First-principles data

LuBiB2O6 [No. 148]
functional: DFT-r2SCAN
avg. Bader vol. (Lu): 11.9 Å3
avg. Bader vol. (Bi): 17.6 Å3
avg. Bader vol. (B): 1.6 Å3
avg. Bader vol. (O): 14.8 Å3

Bi2IrY6 [No. 189]
functional: r2SCAN+rVV10
avg. Bader vol. (Y): 19.9 Å3
avg. Bader vol. (Ir): 43.2 Å3
avg. Bader vol. (Bi): 44.5 Å3

CrZnMg30O32 [No. 123]
functional: r2SCAN+U
avg. Bader vol. (Mg): 4.5 Å3
avg. Bader vol. (Zn): 8.3 Å3
avg. Bader vol. (Cr): 9.2 Å3
avg. Bader vol. (O): 14.0 Å3

AgAuSe [P21]
functional: r2SCAN+rVV10
avg. Bader vol. (Ag): 19.2 Å3
avg. Bader vol. (Au): 23.7 Å3
avg. Bader vol. (Se): 25.0 Å3